DFT results

Crystal & Space group & System & Theory & Result \\
\hline
Rb3PaSn2Te6 & C2/m & - & r2SCAN+rVV10 & theoretical bandgap 0.93 eV \\
(100) orthorhombic Cr3 Fe2 O12 surface & Pbcn & - & r2SCAN+U+rVV10 & E_vac − E_VBM 8.17 eV \\
monoclinic Co2 O7 P1 V1 & Cm & - & r2SCAN+U & per-atom electron population of the occupied Co(3d) states 7.1; centroid of the occupied Co 3d PDOS (E_VBM = 0) -2.51 eV; per-atom electron population of the occupied V(3d) states 2.9; centroid of the occupied V 3d PDOS (E_VBM = 0) -4.10 eV; per-atom electron population of the occupied P(3p) states 1.0; centroid of the occupied P 3p PDOS (E_VBM = 0) -5.98 eV \\
monoclinic In1 Na1 O8 W2 & P2/c & temp. 600 K & r2SCAN & median velocity of phonons carrying heat along the best-conducting direction 1.7 km/s; median lifetime of heat-carrying phonons along the direction of highest thermal conductivity 3.4 ps \\
Pb4Zr2Sb2O13 & Imm2 & - & r2SCAN & effective mass of electrons along the crystallographic b axis 0.34 mₑ; electron effective mass along the c axis 0.39 mₑ; effective electron mass in the a direction 0.43 mₑ \\
(100) monoclinic C8H6Br2Cl2CuN4 surface & P21/c & terminated by Br over Cl, from the bulk band edges & r2SCAN+rVV10 & E_vac − E_VBM 6.39 eV \\
hexagonal Ga2 Ni3 Zr1 & P63/mmc & - & r2SCAN & average Bader volume per Zr atom 13.4 Å3; average Bader volume per Ni atom 13.7 Å3; average Bader volume per Ga atom 13.4 Å3 \\
Li2Au4AlSn & R-3m & - & r2SCAN & gold 5d density of states at the Fermi energy per eV per gold atom 0.084; aluminum 3p density of states at the Fermi energy per eV per aluminum atom 0.40; tin 5s density of states at the Fermi energy per eV per tin atom 0.079; tin 5p density of states at the Fermi energy per eV per tin atom 0.53 \\